First-principles data

Within r2SCAN+U, Na6Fe2(CO3)4(SO4) [Fddd] is found to have a 3d-projected electron count per Fe site in the occupied bands of 6.2, a VBM-referenced center of mass of the occupied Fe 3d partial DOS of -3.22 eV, a 2p-projected electron count per C site in the occupied bands of 1.4, a VBM-referenced center of mass of the occupied C 2p partial DOS of -7.41 eV, a 3p-projected electron count per S site in the occupied bands of 1.2 and a VBM-referenced center of mass of the occupied S 3p partial DOS of -7.71 eV.
Within r2SCAN meta-GGA, CeRuPO [P4/nmm, tetragonal] is found to have a 5d-projected electron count per Ce site in the occupied bands of 1.6, a barycentre of the filled part of the Ce 5d band referenced to the Fermi energy of -4.50 eV, a 4f-projected electron count per Ce site in the occupied bands of 1.1, a barycentre of the filled part of the Ce 4f band referenced to the Fermi energy of -1.11 eV, a 4d-projected electron count per Ru site in the occupied bands of 7.5 and a barycentre of the filled part of the Ru 4d band referenced to the Fermi energy of -2.96 eV.
Within r2SCAN+rVV10, C8H6N2O4 [C2221] is found to have a 2p-projected electron count per C site in the occupied bands of 2.5, a VBM-referenced center of mass of the occupied C 2p partial DOS of -5.30 eV, a 1s-projected electron count per H site in the occupied bands of 0.6, a VBM-referenced center of mass of the occupied H 1s partial DOS of -6.25 eV, a 2p-projected electron count per O site in the occupied bands of 4.5 and a VBM-referenced center of mass of the occupied O 2p partial DOS of -4.29 eV.
Within r2SCAN+U, CsCuAlF₆ [Imma, orthorhombic] is found to have a 5p-projected electron count per Cs site in the occupied bands of 6.0, a VBM-referenced center of mass of the occupied Cs 5p partial DOS of -5.56 eV, a 3d-projected electron count per Cu site in the occupied bands of 9.1, a VBM-referenced center of mass of the occupied Cu 3d partial DOS of -2.75 eV, a 3p-projected electron count per Al site in the occupied bands of 0.5 and a VBM-referenced center of mass of the occupied Al 3p partial DOS of -4.64 eV.
Ti₃TaRu₂ [P4/mmm, tetragonal] was studied in r2SCAN meta-GGA, where its 3d-projected electron count per Ti site in the occupied bands equals 2.8, its barycentre of the filled part of the Ti 3d band referenced to the Fermi energy equals -2.12 eV, its 5d-projected electron count per Ta site in the occupied bands equals 4.1, its barycentre of the filled part of the Ta 5d band referenced to the Fermi energy equals -1.76 eV, its 4d-projected electron count per Ru site in the occupied bands equals 7.4 and its barycentre of the filled part of the Ru 4d band referenced to the Fermi energy equals -2.84 eV.
Within r2SCAN meta-GGA, La₂RhAu₃Ge₄ [P4̄m2, tetragonal] is found to have a 5d-projected electron count per Au site in the occupied bands of 9.5, a barycentre of the filled part of the Au 5d band referenced to the Fermi energy of -5.58 eV, a 4s-projected electron count per Ge site in the occupied bands of 1.5, a barycentre of the filled part of the Ge 4s band referenced to the Fermi energy of -8.84 eV, a 4p-projected electron count per Ge site in the occupied bands of 2.9 and a barycentre of the filled part of the Ge 4p band referenced to the Fermi energy of -3.54 eV.
YZr₂As₃ [Immm, orthorhombic] was studied in r2SCAN meta-GGA, where its 4d-projected electron count per Y site in the occupied bands equals 2.2, its 4d-projected electron count per Zr site in the occupied bands equals 3.0, its barycentre of the filled part of the Zr 4d band referenced to the Fermi energy equals -3.23 eV, its 4s-projected electron count per As site in the occupied bands equals 1.5, its barycentre of the filled part of the As 4s band referenced to the Fermi energy equals -11.68 eV and its 4p-projected electron count per As site in the occupied bands equals 3.9.
LaY₃Co [C2/m, monoclinic] was studied in r2SCAN meta-GGA, where its 3d-projected electron count per Co site in the occupied bands equals 8.0 and its barycentre of the filled part of the Co 3d band referenced to the Fermi energy equals -1.88 eV.
MnCu₄In [P6₃mc, hexagonal] was studied in r2SCAN meta-GGA, where its 3d-projected electron count per Mn site in the occupied bands equals 5.5, its barycentre of the filled part of the Mn 3d band referenced to the Fermi energy equals -3.55 eV, its 3d-projected electron count per Cu site in the occupied bands equals 9.8, its barycentre of the filled part of the Cu 3d band referenced to the Fermi energy equals -3.15 eV, its 5s-projected electron count per In site in the occupied bands equals 1.3 and its barycentre of the filled part of the In 5s band referenced to the Fermi energy equals -6.40 eV.
C₇H₁₂N₂O₂ [P1̄, triclinic] was studied in r2SCAN+rVV10, where its 2p-projected electron count per N site in the occupied bands equals 3.9 and its VBM-referenced center of mass of the occupied N 2p partial DOS equals -4.94 eV.
Within r2SCAN meta-GGA, SrNiGeN [P4/nmm, tetragonal] is found to have a 3d-projected electron count per Ni site in the occupied bands of 8.9, a barycentre of the filled part of the Ni 3d band referenced to the Fermi energy of -2.14 eV, a 4s-projected electron count per Ge site in the occupied bands of 1.4, a barycentre of the filled part of the Ge 4s band referenced to the Fermi energy of -9.01 eV, a 4p-projected electron count per Ge site in the occupied bands of 2.6 and a barycentre of the filled part of the Ge 4p band referenced to the Fermi energy of -3.70 eV.
Within r2SCAN meta-GGA, MoMnAs₂ [Pmn2₁, orthorhombic] is found to have a 4p-projected electron count per As site in the occupied bands of 3.6 and a barycentre of the filled part of the As 4p band referenced to the Fermi energy of -4.10 eV.